At the r²SCAN level, LaSb2O4Cl (P4/mmm) shows an elastic constant C13 of 33.54 GPa, an elastic constant C33 of 97.28 GPa, an elastic constant C44 of 9.75 GPa, a Poisson's ratio (Hill average) of 0.327, a longitudinal speed of sound in a polycrystal of 4.429 km/s and a transverse speed of sound in a polycrystal of 2.245 km/s.
At the r²SCAN level, CsIn4I5 (R-3m) shows an elastic constant C13 of 12.87 GPa, an elastic constant C33 of 17.39 GPa, an elastic constant C44 of 11.08 GPa, a Poisson's ratio (Hill average) of 0.331, a longitudinal speed of sound in a polycrystal of 2.192 km/s and a transverse speed of sound in a polycrystal of 1.101 km/s.
According to r²SCAN, ZrTiPd2Si2 (P-4m2) has an elastic constant C13 of 124.3 GPa, an elastic constant C33 of 210.2 GPa, an elastic constant C44 of 79.91 GPa, a Poisson's ratio (Hill average) of 0.319, a longitudinal speed of sound in a polycrystal of 6.096 km/s and a transverse speed of sound in a polycrystal of 3.144 km/s.
At the rVV10 level, Bi2OS2 (P4/nmm) shows an elastic constant C13 of 36.30 GPa, an elastic constant C33 of 78.98 GPa, an elastic constant C44 of 13.01 GPa and a Poisson's ratio (Hill average) of 0.321.